DFT results

Formula & Space group & Method & Formation energy relative to the convex hull [meV atom⁻¹] & Atomization energy per atom [eV/atom] & Mass per unit volume [g cm⁻³] \\
\hline
NH₄AlBP₂O₈(OH) & P2₁/c, monoclinic & DFT (r2SCAN) & 0.0 & 5.06 & 2.46 \\